Compound & Symmetry & Case & Method & Remark & Result \\
\hline
MgCd2Hg2Se5 & I-4m2 & - & SCAN0 & - & calculated lowest direct bandgap 1.651 eV \\
TaCrC & P3m1 & - & optB88-vdW & - & density of states within about 0.2 eV of the Fermi energy 0.450 states/eV per atom; mean carrier speed at the Fermi energy 3.847 10⁵ m/s \\
CdScInCl$_{6}$ & P312 & - & r2SCAN+rVV10 shifted to the HSE06 gap & - & n$_{⊥c}$ (λ = 589 nm) 1.95; c-axis refractive index at 589 nm 1.96 \\
rhombohedral YOF & - & In$_\text{i}$ diffusion, triply positive & r²SCAN & r2SCAN's barrier changed by +0.36 eV from the smaller supercell to the larger, so it may not be converged in the cell's size; In r2SCAN the search met a form with two or more host atoms on other elements' sites, 3.2 eV under the path's top; The lowest form's or the saddle's largest moves, in the smaller cell and then in HSE06, add up to over 0.8 Å, so HSE06's value is less sure & migration energy in the (0 0 1) plane 3.51 eV; upper limit of the migration energy for three-dimensional diffusion 3.96 eV \\
YZn$_{4}$ & Cmcm & - & r²SCAN & - & average Bader volume of Y 16.7 Å3; average Bader volume of Zn 17.9 Å3 \\
Rb$_{2}$B$_{12}$H$_{12}$ & Fm-3 & absolute temperature 300 K & r²SCAN & - & C$_{V}$/V 1.29 MJ/(m³ K) \\
NaAlGe2O6 & C2/c & - & HSE & - & calculated bandgap 5.49 eV \\
LaMoN$_{3}$ & C2/c & - & r²SCAN & - & density ρ 5.63 g/cm³; E$_{coh}$ per atom 5.89 eV/atom \\
BaAt$_{2}$·2H$_{2}$O & C2/c & - & r²SCAN & - & V/N 20.0 Å³/atom \\
Tl$_{2}$RaO$_{2}$ & R-3m & - & HSE & - & calculated bandgap 2.02 eV \\
GaAl$_{2}$S$_{3}$ & C2/m & - & r2SCAN-L & - & average electron effective mass 0.82 m0 \\
Li2NiAl8 & P4/mmm & - & r²SCAN & - & absorptive part of the interband relative permittivity at 0.5 eV 107; absorptive part of the interband relative permittivity at 0.75 eV 58; absorptive part of the interband relative permittivity at 1 eV 53; absorptive part of the interband relative permittivity at 1.25 eV 50; absorptive part of the interband relative permittivity at 1.5 eV 45; absorptive part of the interband relative permittivity at 2 eV 30 \\
Cd5S3SeTe & R3m & at 8 GPa & r²SCAN & - & volume strain ε$_{V}$ -8.516 % \\
Li$_{2}$SrSnTe$_{2}$Se$_{2}$ & Fmm2 & - & r²SCAN & - & calculated bandgap 1.44 eV \\
monoclinic Y$_{2}$Si$_{2}$O$_{7}$(110) with a cubic Ni$_{3}$Si(100) overlayer & - & - & r2SCAN+rVV10 with HSE06 band edges & this method failed a lab check: a barrier's change between two metals on one substrate & n-SBH 2.30 eV; p-SBH 4.32 eV \\
Cs4Au6S5 & P31m & - & r2SCAN+rVV10 & - & electron effective mass in the ab plane 0.71 m0; c-axis electron effective mass 0.74 m0 \\
K$_{2}$OsO$_{2}$BrCl$_{3}$ & Fmm2 & - & GGA-PBEsol & doubtful & average electron effective mass 5.13 m0 \\
Nb$_{2}$Rh$_{3}$Pt$_{3}$ & Pmmm & - & r²SCAN & - & stiffness coefficient c$_{11}$ 417 GPa; stiffness coefficient c$_{12}$ 205 GPa; stiffness coefficient c$_{13}$ 206 GPa; stiffness coefficient c$_{22}$ 415 GPa; stiffness coefficient c$_{23}$ 208 GPa; stiffness coefficient c$_{33}$ 413 GPa \\
MnIrP8 & P-1 & - & GGA-PBEsol & - & calculated bandgap 0.14 eV \\
Nb8Al16C20F & R-3m & no spin & r²SCAN & - & calculated bandgap 0.00 eV \\
chalcopyrite CdSiSb$_{2}$ & - & - & r²SCAN & - & Fröhlich effective mass for holes 0.14 m0; Fröhlich-model mass m* of conduction electrons 0.050 m0 \\
Zr$_{4}$Co$_{3}$Ni & Pmm2 & - & r²SCAN & - & modulus of elasticity in shear 29.5 GPa; E-modulus 82.4 GPa; Poisson's ratio σ 0.40; density ρ 7.61 g/cm³; bulk modulus B 130 GPa; universal anisotropy factor A$_{U}$ 7.2 \\
K$_{3}$AcAs$_{2}$S$_{8}$ & C2/c & - & r2SCAN+rVV10 & - & Ac-site V$_{zz}$ -11.6 ×10²¹ V/m²; Ac-site field-gradient asymmetry parameter 0.08; As-site V$_{zz}$ -4.75 ×10²¹ V/m²; As-site field-gradient asymmetry parameter 0.36; absolute value of eQV_zz/h at the arsenic nucleus 35.8 MHz; highest As NQR frequency 18.3 MHz \\
Hf$_{2}$Cu$_{3}$Ag & P4mm & - & r²SCAN & - & calculated band gap in the presence of spin-orbit coupling 0.00 eV \\